Formula & Symmetry & Method & Volume of the unit cell (32 atoms) [Å³] \\
\hline
Ca$_5$Ge$_3$ & I4/mcm & r2SCAN & 876.2 \\